Sn2SiGeN4 (Cm, No. 8) by r²SCAN -> volume of the conventional unit cell (16 atoms) 212.1 Å³